Q: What does PBE+U give for TlCrV$_{2}$O$_{8}$ [P2$_{1}$/m, monoclinic] (remark: another spin order may be lower)?
A: The total magnetic moment is 1.00 μB per formula unit.

Q: What does r²SCAN give for cubic HfO$_{2}$ [Fm$\bar{3}$m, cubic]?
A: The total magnetic moment is 0.00 μB per formula unit.